rhombohedral Co15V2Y2 (space group R-3m) by r2SCAN meta-GGA (remark: metallic, and in good metals electrons carry most of the heat) -> bulk over shear modulus 2.31, longitudinal sound speed 5.69 km/s, transverse sound speed 2.98 km/s, mean sound speed 3.33 km/s, Debye temperature 425 K, minimum lattice thermal conductivity 1.2 W/(m K)
monoclinic Hg4Mg2SeTe5 (space group Cm) by PET-OMat-S (machine-learned potential) -> formation energy -0.42 eV/atom
Ca6Ag5Sn (space group Immm) by r2SCAN meta-GGA -> mean Bader charge (Ca) 1.34 e, mean Bader charge (Ag) -1.26 e, mean Bader charge (Sn) -1.75 e
hexagonal La2O3 (space group P-3m1), Al_La–N_O by r2SCAN meta-GGA -> transition level above valence band (+4/+2) 1.08 eV, transition level above valence band (+2/-1) 1.53 eV